{"formula": "Fm-3m ErSb (100) deposited on Fm-3m SrSe (100)", "xc": "r2SCAN+rVV10", "remark": "this method failed a lab check: work of separation", "work of separation [J/m²]": 1.17}
{"formula": "P63/mmc Ti3AlC2 (0001) deposited on R-3m Sb2Te3 (0001)", "xc": "r2SCAN+rVV10", "remark": "this method failed a lab check: work of separation", "work of separation [J/m²]": 2.02}
{"formula": "Fm-3m LiBr (100) deposited on R-3m La2GeI2 (0001), lattice match 2", "xc": "r2SCAN+rVV10", "work of separation [J/m²]": 0.198, "shortest distance across [Å]": 3.49, "interface dipole [eV]": 0.274}
{"formula": "CuAu (101)/V-terminated cubic perovskite-structured SrVO3 (001)", "xc": "r2SCAN+rVV10", "work of separation [J/m²]": 1.17, "work of adhesion (at most twice the metal's surface energy) [J/m²]": 1.17, "contact angle [degrees]": 100, "spacing [Å]": 2.29}
{"formula": "Pa-3 SrN2O6 (111) deposited on Fm-3m HfO2 (111)", "xc": "r2SCAN+rVV10", "work of separation [J/m²]": 0.42, "shortest distance across [Å]": 2.35, "interface dipole [eV]": -0.25}
{"formula": "Fm-3m Pt (111) deposited on Pm-3m YMg (111), lattice match 2", "xc": "r2SCAN+rVV10", "work of separation [J/m²]": 4.78, "shortest distance across [Å]": 2.64, "contact potential [eV]": 3.00}
{"formula": "CuAu(101) on PtSi(210) (MnP structure)", "xc": "r2SCAN+rVV10", "work of separation [J/m²]": 2.45, "work of adhesion (at most twice the metal's surface energy) [J/m²]": 2.45, "contact angle [degrees]": 42, "spacing [Å]": 1.77}
{"formula": "P6/mmm YSi2 (10-11) deposited on R-3m Bi2Te3 (0001)", "xc": "r2SCAN+rVV10", "remark": "this method failed a lab check: work of separation", "work of separation [J/m²]": 0.50}
{"formula": "I41/amd Sn (110) deposited on P63/mmc Nb2AlC (0001)", "xc": "r2SCAN+rVV10", "work of separation [J/m²]": 3.30, "shortest distance across [Å]": 2.86, "contact potential [eV]": -0.320}
{"formula": "P-6m2 WN (0001) deposited on P21 HfZrO4 (102) [ferroelectric hafnia (210)]", "xc": "r2SCAN+rVV10", "remark": "this method failed a lab check: work of separation", "work of separation [J/m²]": 2.30}
{"formula": "V (110)/orthorhombic perovskite-structured LaScO3 (100)", "xc": "r2SCAN+rVV10", "remark": "this method failed a lab check: a work of adhesion's change between two substrates", "work of separation [J/m²]": 2.46, "work of adhesion (at most twice the metal's surface energy) [J/m²]": 2.46, "contact angle [degrees]": 99.0}
{"formula": "Fm-3m MnO(100) on F-43m InP(110)", "xc": "r2SCAN+rVV10", "work of separation [J/m²]": 0.564, "shortest distance across [Å]": 2.66, "interface dipole [eV]": -0.429}
{"formula": "I4/mmm NbPd3(001) on Fm-3m Co2MnSi(110)", "xc": "r2SCAN+rVV10", "work of separation [J/m²]": 4.61, "shortest distance across [Å]": 2.28, "contact potential [eV]": 0.0444}
{"formula": "P213 RhSi (100) deposited on Fd-3m TiW (100) [bcc (100)]", "xc": "r2SCAN+rVV10", "work of separation [J/m²]": 4.42, "shortest distance across [Å]": 2.47, "contact potential [eV]": 0.785}
{"formula": "P6/mmm AlB2 (0001) deposited on P63/mmc V2AlC (0001)", "xc": "r2SCAN+rVV10", "work of separation [J/m²]": 5.53, "shortest distance across [Å]": 2.13, "contact potential [eV]": 1.13}
{"formula": "F-43m GaAs (100) deposited on I-42m Cu2ZnGeSe4 (001)", "xc": "r2SCAN+rVV10", "work of separation [J/m²]": 1.33, "shortest distance across [Å]": 2.32, "interface dipole [eV]": 0.445}
{"formula": "Fm-3m Ag (100) deposited on C2/m CuNbO3 (110)", "xc": "r2SCAN+rVV10", "remark": "this method failed a lab check: work of separation", "work of separation [J/m²]": 0.883}
{"formula": "R-3m CuAlO2 (01-12) deposited on F-43m BAs (110)", "xc": "r2SCAN+rVV10", "work of separation [J/m²]": 0.464, "shortest distance across [Å]": 1.48, "interface dipole [eV]": -0.690}
{"formula": "Pnma Pd3B (001) deposited on Pna21 CdP2 (100)", "xc": "r2SCAN+rVV10", "remark": "this method failed a lab check: work of separation", "work of separation [J/m²]": 1.75}
{"formula": "TiN (001)/lithium niobate-structured LiTaO3 (10−10)", "xc": "r2SCAN+rVV10", "remark": "this method failed a lab check: a work of adhesion's change between two substrates", "work of separation [J/m²]": 1.16, "work of adhesion (at most twice the metal's surface energy) [J/m²]": 1.16, "contact angle [degrees]": 110}
{"formula": "NiAl (110)/rock salt-structured HfN (001)", "xc": "r2SCAN+rVV10", "work of separation [J/m²]": 2.76, "work of adhesion (at most twice the metal's surface energy) [J/m²]": 2.76, "contact angle [degrees]": 68, "spacing [Å]": 2.37}
{"formula": "F-43m GaAs (100) deposited on Pmc21 AlInN2 (100) [wurtzite (11-20)]", "xc": "r2SCAN+rVV10", "work of separation [J/m²]": 1.81, "shortest distance across [Å]": 1.91, "interface dipole [eV]": 0.12}
{"formula": "P-62m TaN (10-10) deposited on Cmcm Ca3VN3 (010)", "xc": "r2SCAN+rVV10", "remark": "this method failed a lab check: work of separation", "work of separation [J/m²]": 2.85}
{"formula": "Pbcn Mo2C (010) deposited on P42/mnm GeO2 (110)", "xc": "r2SCAN+rVV10", "remark": "this method failed a lab check: work of separation", "work of separation [J/m²]": 2.04}
{"formula": "4H SiC(11-20) on Pna21 MgSiN2(010)", "xc": "r2SCAN+rVV10", "work of separation [J/m²]": 4.34, "shortest distance across [Å]": 1.79, "interface dipole [eV]": 1.96}
{"formula": "Al3Sc(111) on ZrO2(210) (polar orthorhombic hafnia structure)", "xc": "r2SCAN+rVV10", "remark": "this method failed its lab check", "work of separation [J/m²]": 1.36, "work of adhesion (at most twice the metal's surface energy) [J/m²]": 1.36, "contact angle [degrees]": 96}
{"formula": "Pnma MoGe2(100) on P63/mmc Ru(10-10)", "xc": "r2SCAN+rVV10", "work of separation [J/m²]": 4.18, "shortest distance across [Å]": 2.37, "contact potential [eV]": 0.0467}
{"formula": "Pm-3m RuAl (110) deposited on I4/mmm Sr3Ti2O7 (001)", "xc": "r2SCAN+rVV10", "remark": "this method failed a lab check: work of separation", "work of separation [J/m²]": 0.97}
{"formula": "R-3m CuInO2 (01-12) deposited on I4/mcm TlInSe2 (110)", "xc": "r2SCAN+rVV10", "work of separation [J/m²]": 0.61, "shortest distance across [Å]": 2.86, "interface dipole [eV]": 0.89}
{"formula": "P63mc ZnS (10-10) deposited on Pmn21 Cu2HgSiS4 (010)", "xc": "r2SCAN+rVV10", "work of separation [J/m²]": 0.554, "shortest distance across [Å]": 2.28, "interface dipole [eV]": 0.315}
{"formula": "I4/mmm WSi2 (101) deposited on F-43m ScNiSb (110)", "xc": "r2SCAN+rVV10", "remark": "this method failed a lab check: work of separation", "work of separation [J/m²]": 2.49}
{"formula": "I41/amd MoB(001) on Pnna GeAsSe(001)", "xc": "r2SCAN+rVV10", "remark": "this method failed a lab check: work of separation", "work of separation [J/m²]": 1.01}